DFT results

We ran hybrid DFT (HSE06) on CsLiHgS2 in I-4m2, no. 119 and found that its calculated band gap is 2.22 eV.